Simulation summary

Crystal & Space group & Functional & Result \\
\hline
GaZrSc$_{2}$C & P4/mmm, tetragonal & DFT-r2SCAN & cell volume (5 atoms) 89.24 Å³; volume per atom 17.85 Å³ \\
EuPt$_2$As$_2$ & P4/nmm & PBE+U & volume of the unit cell 202.6 Å³; number of atoms in the cell 10 \\
K2Si4O9 & C2 & DFT-r2SCAN & cell volume (Z = 2) 481.8 Å³; volume per atom 16.06 Å³ \\
Tl$_{13}$Sb$_{5}$O$_{2}$ & P-1, triclinic & r2SCAN+rVV10 & unit cell volume 1155 Å³; number of atoms in the cell 40; volume per atom 28.88 Å³ \\
Sb2Se2Te & R-3m & PET-OMAD-S+D3(BJ) (machine-learned potential) & cell volume V (hexagonal axes, Z = 3) 394.5 Å³ \\
Yb & P63/mmc & r2SCAN+D3(BJ) & unit cell volume 77.36 Å³; number of atoms in the cell 2; volume per atom 38.68 Å³ \\
ZnLaPO & R-3m, rhombohedral & DFT-HSE06 & conventional cell volume (hexagonal axes) 444.0 Å³; number of atoms in the cell 24 \\
FeZrScGe$_{2}$ & C2/m, monoclinic & DFT-HSE06 & unit cell volume (20 atoms) 334.4 Å³ \\
strontium sulfate (SrSO$_{4}$) & I4$_{1}$/a, tetragonal & DFT-r2SCAN & unit cell volume 306.5 Å³; number of atoms in the cell 24; volume per atom 12.77 Å³ \\
AuAg2 & C2/m & SOGGA & conventional cell volume 98.66 Å³; number of atoms in the cell 6 \\
Ba2Sb & Fm-3m & rev-vdW-DF2 & unit cell volume 546.9 Å³; number of formula units Z 4; volume per atom 45.57 Å³ \\
ZrScN & P3m1, trigonal & DFT-PBEsol & volume of the unit cell 47.53 Å³; number of formula units Z 1 \\
Ba$_{3}$Li$_{2}$P$_{2}$ & R-3m, rhombohedral & DFT-r2SCAN & cell volume (hexagonal axes) 675.6 Å³; number of formula units Z 3 \\
zabuyelite (lithium carbonate) & C2/c, monoclinic & DFT-PBEsol & cell volume V (24 atoms) 232.8 Å³ \\
Al$_{3}$YO$_{6}$ & C2/c, monoclinic & DFT-r2SCAN & unit cell volume 426.4 Å³; number of formula units Z 4 \\
GaCo$_{3}$Mn$_{3}$Ge & P4mm, tetragonal & optB86b-vdW & conventional cell volume 93.35 Å³; number of formula units Z 1 \\
Ga$_{3}$Ir$_{2}$Sr & Cmcm, orthorhombic & DFT-r2SCAN & unit cell volume (24 atoms) 450.5 Å³ \\
ZnGeAsP & I212121 & DFT-PBEsol & volume of the unit cell (Z = 4) 336.7 Å³ \\
K$_{3}$RbFr$_{2}$H$_{6}$ & Cm, monoclinic & PET-MAD-S 1.6 (machine-learned potential) & cell volume 658.0 Å³; number of formula units Z 2 \\
chalcopyrite FeAgSe$_{2}$ & - & PBE+D3 & unit-cell volume 367.0 Å³; number of formula units Z 4 \\
GaCuZr & P6$_{3}$/mmc, hexagonal & DFT-r2SCAN & unit-cell volume (6 atoms) 98.81 Å³ \\
anatase (titania) & - & PET-MAD-S 1.6 (machine-learned potential) & unit cell volume 136.0 Å³; number of formula units Z 4; volume per atom 11.34 Å³ \\
Na4Si5N8 & C2 & DFT-r2SCAN & unit cell volume 370.6 Å³; number of atoms in the cell 34 \\
CrZnRbF$_{6}$ & P312, trigonal & DFT-r2SCAN & unit-cell volume (9 atoms) 147.1 Å³ \\
Ir$_{3}$NiB$_{3}$ & R-3, rhombohedral & DFT-r2SCAN & volume of the conventional unit cell (hexagonal axes, Z = 6) 459.9 Å³ \\
Al$_{2}$GaN$_{3}$ & Imm2, orthorhombic & DFT-PBEsol & unit-cell volume 129.4 Å³; number of formula units Z 2 \\
CoSr$_{3}$N$_{3}$ & P6$_{3}$/m, hexagonal & DFT-r2SCAN & unit-cell volume 265.3 Å³; number of atoms in the cell 14 \\
NaCl-type strontium sulphide & - & PET-OMat-S (machine-learned potential) & unit cell volume 222.8 Å³; number of atoms in the cell 8 \\
barium orthoplumbate (Ba$_{2}$PbO$_{4}$) & Pbam, orthorhombic & DFT-r2SCAN & cell volume V (Z = 2) 250.7 Å³; volume per atom 17.91 Å³ \\
GaCoRuHf & F-43m, cubic & mBEEF & unit cell volume 223.9 Å³; number of atoms in the cell 16 \\
Pd$_{3}$Co$_{3}$Sc$_{2}$ & P6$_{3}$/mmc, hexagonal & DFT-PBE & unit cell volume (Z = 2) 235.8 Å³ \\
Ag2ZnAl3 & P4/mmm & DFT-r2SCAN & unit-cell volume 97.02 Å³; number of formula units Z 1; volume per atom 16.17 Å³ \\